First-principles data

r²SCAN predicts that monoclinic Cr1 Ta1 Ti1 (C2/c) has an atomic volume of 16.2 Å^3/atom.
r²SCAN gives CrRh2 (P63/mmc) an atomic volume of 13.5 Å^3/atom.